monoclinic SrSnSiO$_{5}$ [C2/c] by hybrid DFT (HSE06) → unit cell volume 414.1 Å³, number of formula units Z 4
tetragonal La$_{4}$Se$_{4}$I [I4/m] by r²SCAN+rVV10 → volume of the conventional unit cell 575.6 Å³, number of atoms in the cell 18
trigonal In$_{2}$AsSb [P3m1] by DFT (PBEsol) → unit cell volume 125.6 Å³, number of formula units Z 1
tetragonal CaSc$_{2}$Au$_{3}$ [P4/mmm] by SCAN+rVV10 → unit-cell volume (6 atoms) 120.3 Å³
tetragonal ZrTe (zirconium monotelluride) [P4/nmm] by DFT (r2SCAN) → unit cell volume (Z = 2) 105.4 Å³, volume per atom 26.34 Å³
anti-CdI2-type disilver oxide by DFT (PBE) → conventional cell volume (Z = 1) 44.02 Å³
cubic CuPF$_{6}$ (cuprous hexafluorophosphate) [Fm$\bar{3}$m] by optB88-vdW → volume of the conventional unit cell 464.4 Å³, number of formula units Z 4
SrCuOSe [Cmcm] by DFT (PBEsol) → cell volume 315.4 Å³, number of formula units Z 4
cubic Ag$_{2}$S (disilver sulfide) [Fm$\bar{3}$m] by DFT (PBEsol) → unit cell volume (12 atoms) 226.5 Å³
C54 TiSi2 [Fddd] by DFT-LDA → cell volume 324.8 Å³, number of atoms in the cell 24
m-zirconium(IV) oxide by DFT (PBEsol) → conventional cell volume (Z = 4) 139.8 Å³
monoclinic CaPt$_{2}$InSn [P2$_{1}$/m] by DFT (r2SCAN) → unit cell volume (Z = 2) 225.3 Å³, volume per atom 22.53 Å³
tetragonal Ba$_{4}$Sr$_{8}$MgIn$_{3}$ [I4mm] by PET-OMat-S (machine-learned potential) → cell volume V (32 atoms) 1513 Å³
ScMn2 [Fd-3m] by DFT-LDA (remark: doubtful) → unit-cell volume (Z = 8) 311.6 Å³
orthorhombic GaAlB$_{2}$P$_{4}$ [Amm2] by SevenNet-l3i5 (machine-learned potential) → volume of the conventional unit cell 239.1 Å³, number of formula units Z 2
tetragonal NaLaTi$_{2}$O$_{6}$ (sodium lanthanum titanate) [P4/mmm] by SevenNet-l3i5 (machine-learned potential) → unit-cell volume (10 atoms) 119.6 Å³